Simulation summary

Formula; Symmetry; Functional; Result
YPd2Al5; Immm; DFT-r2SCAN; "energy above hull 58 meV/atom; cohesive energy 4.50 eV/atom; states at Fermi level 0.25 per eV per atom; unenhanced Sommerfeld coefficient 4.80 mJ/(mol K²); density 5.11 g/cm³"
MgTi2Pt4Zn; R-3m; DFT-r2SCAN; "energy above hull 70 meV/atom; cohesive energy 5.28 eV/atom; states at Fermi level 0.63 per eV per atom; unenhanced Sommerfeld coefficient 11.84 mJ/(mol K²); density 13.11 g/cm³; formation energy with spin-orbit coupling -0.845 eV/atom"